DFT results

Formula & Space group & Method & Total magnetic moment per atom [μB per atom] \\
\hline
MgVO3 & Cmcm & DFT-r2SCAN & 0.0 \\